Computed values

crystal	symmetry	functional	remark	result
monoclinic Y4Te5S	C2/m, #12	r²SCAN+rVV10	-	total magnetic moment 0.00 μB per formula unit
hexagonal vanadium disulfide (VS2)	P63mc, #186	r²SCAN+D3(BJ)	other calculations of this phase find no net moment	total magnetic moment per formula unit 0.99 μB